DFT results

Within r2SCAN+rVV10, the cubic Ta(110)/monoclinic BiScO3(010) interface (remark: this method failed a lab check: work of separation) is found to have a work of separation per unit area of 3.79 J/m2.